We ran EAM (force field) on Al₂CuTi₂ [R3m] and found that its lowest zone-centre optic mode frequency (negative when imaginary) is 63.14 cm^-1.